First-principles data

## tetragonal Ca2NiSn8 (P4/mmm, #123)
r2SCAN meta-GGA results
resistivity times mean free path along worst axis: 18.8 ×10⁻¹⁶ Ω m²

## V12RuGe3 (Pmmm)
r2SCAN meta-GGA results
calculated band gap: 0.00 eV

## Ti3Ta2NbC6 (C2/m)
r2SCAN meta-GGA results
states at the Fermi level: 0.29 per eV per atom

## RhPt2Cu4Ni (I4/mmm)
HISS results
calculated band gap: 0.00 eV

## antifluorite K2PtCl6, sulfur at the chlorine position, chemical potentials set by the host's decomposition products
r²SCAN+rVV10 with HSE06 band edges results
formation energy with Fermi level at valence band top (charge +3): 1.73 eV
formation energy with Fermi level at valence band top (charge +1): 1.07 eV
formation energy with Fermi level at valence band top (charge 0): 2.24 eV
formation energy with Fermi level at valence band top (charge -1): 4.97 eV

## tetragonal Sr2RuN2 (I4/mmm, #139)
r2SCAN meta-GGA results
elastic constant (C11): 113 GPa
elastic constant (C12): 45.8 GPa
elastic constant (C13): 44.0 GPa
elastic constant (C33): 181 GPa
elastic constant (C44): 30.0 GPa
elastic constant (C66): 52.7 GPa

## AgGa6Sn (P-1)
r2SCAN meta-GGA results
unscreened plasma energy of free electrons: 8.50 eV
least unscreened plasma energy over polarisations: 7.49 eV
lowest plasmon: 12.95 eV
plasmonic quality −ε1/ε2 at 633 nm: 0.92
sunlight absorbed by an opaque piece: 16 %
daylight through a 10 nm film: 10 %

## hexagonal LaInO3 (P6_3/mmc, #194), p-type carriers
HSE06+SOC results
highest power factor over relaxation time (300 K): 44 ×10¹⁰ W/(m K² s)
highest power factor over relaxation time (600 K): 53 ×10¹⁰ W/(m K² s)

## Ta2Si (I4/mcm), -1.2% biaxial strain in the (110) plane
r2SCAN meta-GGA results
lattice constant a: 6.162 Å
lattice constant c: 4.983 Å
density: 13.70 g/cm³
mean distance to the nearest neighbour: 2.578 Å
shortest distance from Ta to its first shell of neighbours: 2.607 Å
longest distance from Ta to its first shell of neighbours: 3.292 Å
measured: unstrained Ta2Si (I4/mcm): density 13.54 g/cm³ (X-ray); unstrained Ta2Si (tetragonal, I4/mcm): a = 6.157 Å

## tetragonal SrCoRuP2 (I-4m2, #119)
r2SCAN meta-GGA results
quadrupole coupling size (Co): 14.8 MHz
highest NQR line (Co): 3.17 MHz
field gradient Vzz (Ru): 2.59 ×10²¹ V/m²
field gradient's asymmetry (Ru): 0.00
quadrupole coupling size (Ru): 28.8 MHz
highest NQR line (Ru): 8.63 MHz

## orthorhombic TiNbAuAl (Pmmm, #47)
r2SCAN meta-GGA results
states at Fermi level with spin-orbit coupling: 0.72 per eV per atom

## glassy AsTeSe (atomic ratio As:Te:Se = 32:25:43)
r²SCAN with HSE06's shift results
remark: a learned potential made the glass
refractive index at 1550 nm: 3.352